Simulation summary

Compound; Functional; Remark; Result
orthorhombic OsAs2(010)/trigonal SrSb2O6(11-20); r2SCAN+rVV10 with HSE06 band edges; -; "valence band step from the substrate to the film 2.90 eV; conduction band step from the substrate to the film -0.70 eV"
P4/nmm BiOF(001) on R-3m MgCN2(01-12); r2SCAN+rVV10 with HSE06 band edges; -; valence band step from the substrate to the film -1.87 eV
trigonal Ag2BaS2(0001)/cubic AgCl(111); r2SCAN+rVV10 with HSE06 band edges; -; "valence band step from the substrate to the film 0.25 eV; conduction band step from the substrate to the film -0.12 eV"
orthorhombic In4Se3(010)/orthorhombic SiSe2(010); r2SCAN+rVV10 with HSE06 band edges; -; "valence band step from the substrate to the film 1.59 eV; conduction band step from the substrate to the film -0.44 eV"
F-43m InP(110) on P-4m2 InGaAs2(100) [zincblende (110)]; r2SCAN+rVV10 with HSE06 band edges; not checked against measurements; "valence band step from the substrate to the film -0.53 eV; conduction band step from the substrate to the film 0.29 eV"
cubic ZnSe(100)/tetragonal CdSnP2(100), coincidence cell 3; r2SCAN+rVV10; not checked against measurements; "valence band step from the substrate to the film -0.08 eV; conduction band step from the substrate to the film 0.86 eV"
cubic Ge(100)/cubic ErNiSb(100); r2SCAN+rVV10 with HSE06 band edges; 4f levels left out; "valence band step from the substrate to the film 0.16 eV; conduction band step from the substrate to the film 0.44 eV"
cubic ZnSe(110)/tetragonal Bi2O2Te(103); r2SCAN+rVV10 with HSE06 band edges; -; valence band step from the substrate to the film -0.78 eV
rhombohedral IrF3(10-14)/cubic Ge(110); r2SCAN+rVV10 with HSE06 band edges; -; "valence band step from the substrate to the film -0.83 eV; conduction band step from the substrate to the film 1.73 eV"
P42/mnm GeO2(100) on Fm-3m PbSe(100); r2SCAN+rVV10 with HSE06 band edges; -; valence band step from the substrate to the film -4.06 eV
cubic ZnS(110)/tetragonal Si3Ge(112) [diamond structure (110)]; r2SCAN+rVV10 with HSE06 band edges; not checked against measurements; "valence band step from the substrate to the film -1.89 eV; conduction band step from the substrate to the film 0.69 eV"
trigonal HfS2(0001)/vacancy-ordered double perovskite Cs2ZrCl6(111); r2SCAN+rVV10 with HSE06 band edges; -; "valence band step from the substrate to the film 0.960 eV; conduction band step from the substrate to the film -2.12 eV"
cubic Na2Se(111)/rhombohedral CdCN2(11-20); r2SCAN+rVV10 with HSE06 band edges; -; "valence band step from the substrate to the film 0.153 eV; conduction band step from the substrate to the film -0.497 eV"
tetragonal ZrO2(100)/trigonal CaZn2P2(0001); r2SCAN+rVV10 with HSE06 band edges; -; "valence band step from the substrate to the film -3.45 eV; conduction band step from the substrate to the film 0.75 eV"
orthorhombic LaFeO3(100)/cubic Li2S(110); r2SCAN+rVV10 with HSE06 band edges; -; "valence band step from the substrate to the film -0.936 eV; conduction band step from the substrate to the film -1.60 eV"
rhombohedral TlSbTe2(10-14)/cubic Ge(100); r2SCAN+rVV10 with HSE06 band edges; -; "valence band step from the substrate to the film -0.118 eV; conduction band step from the substrate to the film -0.678 eV"
F-43m ZnS(110) on I-42d AgAlS2(110); r2SCAN+rVV10 with dielectric-dependent hybrid r2SCAN band edges; this method missed its lab check; "valence band step from the substrate to the film -0.45 eV; conduction band step from the substrate to the film -0.29 eV"
tetragonal BaWO4(101)/SiO2(110) (I-42d); r2SCAN+rVV10 with HSE06 band edges; -; "valence band step from the substrate to the film 1.70 eV; conduction band step from the substrate to the film 0.0865 eV"
tetragonal BaTiO3(210)/rhombohedral RbNdS2(10-14); r2SCAN+rVV10 with HSE06 band edges; 4f levels left out; "valence band step from the substrate to the film -0.860 eV; conduction band step from the substrate to the film -0.651 eV"
P63mc CdSe(10-10) on Fm-3m CaO(100); r2SCAN+rVV10 with HSE06 band edges; -; "valence band step from the substrate to the film 0.772 eV; conduction band step from the substrate to the film -3.08 eV"
P-3m1 SrZn2P2(0001) on F-43m AlAs(111)A; r2SCAN+rVV10 with HSE06 band edges; -; "valence band step from the substrate to the film 0.16 eV; conduction band step from the substrate to the film -0.37 eV"
tetragonal BiOBr(001)/tetragonal HgI2(001); r2SCAN+rVV10 with HSE06 band edges; -; "valence band step from the substrate to the film -1.49 eV; conduction band step from the substrate to the film -0.468 eV"
TiO2(100) (P42/mnm)/tetragonal SnO2(110), coincidence cell 2; r2SCAN+rVV10 with HSE06 band edges; -; "valence band step from the substrate to the film 0.706 eV; conduction band step from the substrate to the film 1.23 eV"
orthorhombic MgSiN2(010)/orthorhombic Ta3N5(110); r2SCAN+rVV10 with HSE06 band edges; -; "valence band step from the substrate to the film -0.622 eV; conduction band step from the substrate to the film 2.73 eV"
monoclinic NdCuS2(001)/cubic CdTe(110); r2SCAN+rVV10 with HSE06 band edges; 4f levels left out; "valence band step from the substrate to the film -0.0654 eV; conduction band step from the substrate to the film 0.714 eV"
cubic Y3Al5O12(110)/tetragonal AlInAs2(112) [zincblende (110)]; r2SCAN+rVV10 with HSE06 band edges; -; "valence band step from the substrate to the film -3.55 eV; conduction band step from the substrate to the film 1.30 eV"
cubic RbMnF3(100)/cubic KMnF3(100); r2SCAN+rVV10 with HSE06 band edges; -; "valence band step from the substrate to the film -0.396 eV; conduction band step from the substrate to the film 0.0136 eV"
TiO2(101) (I41/amd)/orthorhombic MgTi2O5(001); r2SCAN+rVV10 with HSE06 band edges; -; "valence band step from the substrate to the film 0.11 eV; conduction band step from the substrate to the film -0.75 eV"
R-3m La2GeI2(0001) on P-421m BaS3(101); r2SCAN+rVV10 with HSE06 band edges; -; "valence band step from the substrate to the film -0.0152 eV; conduction band step from the substrate to the film -1.83 eV"
half-Heusler LiZnN(110)/cubic CdS(110); r2SCAN+rVV10 with HSE06 band edges; -; "valence band step from the substrate to the film 0.828 eV; conduction band step from the substrate to the film 0.617 eV"
rock-salt MgO(100)/hexagonal BN(0001); r2SCAN+rVV10 with HSE06 band edges; -; "valence band step from the substrate to the film 0.40 eV; conduction band step from the substrate to the film 1.58 eV"
Fddd SrN6(113) on Cmcm Gd3NbO7(111); r2SCAN+rVV10 with HSE06 band edges; 4f levels left out; "valence band step from the substrate to the film 0.93 eV; conduction band step from the substrate to the film 1.59 eV"